tetragonal ZnHgCaSi2 (space group No. 119) by HSE06 -> calculated band gap 0.00 eV